We ran DFT (r2SCAN) on CuAuGe4P4 (P2/c) and found that its unit cell volume (Z = 2) is 373.5 Å³.

When LuMn2Sn2 (I4/mmm) is calculated with MACE-MPA-0 (machine-learned potential) (remark: not the ground state; doubtful: it relaxed to a cell whose proportions differ from the given one's by over 8%), the unit cell volume (Z = 2) is 203.2 Å³ and the volume per atom is 20.32 Å³.

When Cu4RbTe3 (P4/mmm) is calculated with PET-MAD-S 1.6 (machine-learned potential), the unit cell volume is 190.8 Å³ and the number of atoms in the cell is 8.

When WMoSe4 (P-6m2) is calculated with r2SCAN+D3(BJ), the unit cell volume is 123.0 Å³, the number of formula units Z is 1 and the volume per atom is 20.49 Å³.

We ran r2SCAN+SOC on beta-SnTe and found that its unit cell volume is 258.6 Å³ and its number of formula units Z is 4.

When NiAu2Zn (P4/mmm) is calculated with MACE-MPA-0 (machine-learned potential), the unit cell volume (Z = 1) is 60.75 Å³ and the volume per atom is 15.19 Å³.

When Ti2WSe6 (P-31m) is calculated with TM, the unit cell volume (9 atoms) is 191.8 Å³.

We ran hybrid DFT (HSE06) on PtAlPb (F-43m) and found that its unit cell volume is 252.1 Å³ and its number of atoms in the cell is 12.

When Ce2NaCl6 (P4_2/m) is calculated with r2SCAN+U, the unit cell volume (Z = 2) is 427.5 Å³ and the volume per atom is 23.75 Å³.

We ran r2SCAN+rVV10 on Be12Ti (I4/mmm) and found that its unit cell volume (26 atoms) is 222.0 Å³.

When ZnBaPF (P4/nmm) is calculated with hybrid DFT (HSE06), the unit cell volume (8 atoms) is 164.2 Å³ and the volume per atom is 20.53 Å³.

When Ir4Pd2InGa5 (I4/mmm) is calculated with DFT (r2SCAN), the unit cell volume is 351.2 Å³ and the number of formula units Z is 2.

When Pd5S (P-1) is calculated with DFT (LDA), the unit cell volume is 84.38 Å³, the number of atoms in the cell is 6 and the volume per atom is 14.06 Å³.

When Ba2NF (R-3m) is calculated with r2SCAN+rVV10, the unit cell volume (hexagonal axes) is 269.9 Å³ and the number of formula units Z is 3.

When chalcopyrite FeCuSe2 is calculated with r2SCAN+rVV10, the unit cell volume is 332.8 Å³, the number of formula units Z is 4 and the volume per atom is 20.80 Å³.

We ran DFT (r2SCAN) on Yb2Zn17 (R-3m) and found that its unit cell volume (hexagonal axes) is 884.1 Å³ and its number of formula units Z is 3.